Q: What does r²SCAN+rVV10 give for Cs2TlBr3 [#12]?
A: The Br 4p-band center vs. VBM (occupied states) is -1.04 eV.

Q: What does r²SCAN+rVV10 give for the Mössbauer signal from 121Sb nuclei in Rb2CdGaSb2 [#72]?
A: The Sb isomer shift δ (vs. InSb) is 0.26 mm/s, the antimony nuclear quadrupole coupling e²Qq is 4.40 mm/s, the electric field gradient (EFG) Vzz at antimony nuclei is -10.0 ×10²¹ V/m² and the asymmetry parameter of the electric field gradient at Sb is 0.49.

Task: estimate the r²SCAN+rVV10 result for Cr2ZrTe4 [#164].
Answer: crystallographic density Dx 6.64 g/cc, energy above the convex hull of competing phases 84 meV per atom, cohesion energy 3.95 eV atom⁻¹ and DOS at EF 0.30 per eV per atom

Task: estimate the r²SCAN result for GaF3 [#204].
Answer: electron effective mass for density of states calculations 0.50 m_0, effective conduction band density of states (300 K) 8.9e+18 per cm³, gap to the next-higher conduction band 4.77 eV, effective mass of holes 11 m_0, mh* (DOS) 29 m_0 and valence band effective density of states Nv at 300 K 4e+21 per cm³